Computed values

MnPd5Au2 in P4/mmm by r²SCAN => density ρ 13.11 g/cm3, cohesive energy of the solid 4.05 eV atom⁻¹, Fermi-level density of states 0.74 per eV per atom
Na4O(OH)2 in C2/m by r²SCAN+rVV10 => density ρ 2.03 g/cm3, energy above the convex hull of competing phases 57 meV/atom, cohesive energy of the solid 3.36 eV atom⁻¹
KAgZnS2 in I-4m2 by DD-r²SCANH with spin-orbit coupling => lowest direct band-to-band transition energy minus band gap in DD-r2SCANH 0.06 eV
NaZn2InSe4 in R-3m by derived from G0W0 with the Wannier-Mott model (from r²SCAN) => theoretical distance of the optical gap E_opt from 2.5 eV 0.27 eV
H|Si4|CH3 with 15.5×10¹² electrons per cm² by VASP (PBE, rigid bands) => Stark-induced change in the band gap -46 meV, gate bias voltage 2.08 V, CET 1.77 nm
Ag2ScCrO4 in R-3m, double counting: following, kelvin: 600 by PBEsol+DMFT at 600 K, paramagnetic => DMFT gap in the paramagnetic phase 2.1 eV, largest PM-state long-lived site magnetic moment along one axis calculated with DMFT 2.9 Bohr magnetons, largest single-axis instantaneous local moment from dynamical mean-field theory 3.08 Bohr magnetons
antifluorite dipotassium monosulfide by GGA-PBEsol => bulk modulus B0 21 GPa
Fr2KYCl6 in Fm-3m by the Bethe-Salpeter equation (on r²SCAN's bands) => lowest singlet exciton binding energy from the Bethe–Salpeter equation 1.972 eV, energy of the first bright exciton relative to the lowest singlet exciton 380 meV, total oscillator strength of the lowest bright exciton 1.76 per nm³, first bright exciton's oscillator strength in its most strongly absorbed polarisation 1.8 per nm³, exciton singlet–triplet splitting 187.8 meV